formula, space group, case, functional, remark, result
AlVMn2, "P4/mmm, tetragonal", -, DFT-r2SCAN, -, mean Bader charge (Mn) -0.49 e; mean Bader charge (V) 0.57 e; mean Bader charge (Al) 0.42 e
MnMgCl4, "R-3m, rhombohedral", -, r2SCAN+U+rVV10, -, nearest neighbours (Mg–Cl) 2.51 Å; nearest neighbours (Mn–Cl) 2.54 Å
Zn11Mg17Si, "Cm, monoclinic", -, DFT-r2SCAN, -, resistivity times mean free path along worst axis 22.6 ×10⁻¹⁶ Ω m²
Os3Ti4Sr8LiO24, "Pm-3m, cubic", -, r2SCAN+U, the magnetic order is undecided, net moment 0.07 μB per atom
PaYS4, "C2/m, monoclinic", -, r2SCAN+rVV10, -, energy above hull 53 meV/atom; cohesive energy 5.91 eV/atom; density 4.61 g/cm³; formation energy with spin-orbit coupling -2.006 eV/atom
half-Heusler CoTiAs, "F-43m, cubic", 300 K, DFT-r2SCAN, -, lattice thermal conductivity 35 W/(m K); isotopically pure lattice thermal conductivity 36 W/(m K); lattice thermal conductivity in 100 nm grains 22 W/(m K); lattice thermal diffusivity 14 mm²/s; isochoric heat capacity 2.58 MJ/(m³ K); heat capacity weighted anharmonic linewidth percent of frequency 0.25
GaIrBa, "P4/nmm, tetragonal", -, r2SCAN+rVV10, -, field gradient Vzz (Ba) -2.94 ×10²¹ V/m²; field gradient's asymmetry (Ba) 0.00; quadrupole coupling size (Ba) 16.8 MHz; highest NQR line (Ba) 8.40 MHz; field gradient Vzz (Ga) -0.76 ×10²¹ V/m²; field gradient's asymmetry (Ga) 0.00
FeTiScSi2, "C2/m, monoclinic", -, DFT-r2SCAN, -, mean Bader basin volume (Sc) 10.4 Å³; mean Bader basin volume (Ti) 12.0 Å³; mean Bader basin volume (Fe) 14.6 Å³; mean Bader basin volume (Si) 19.3 Å³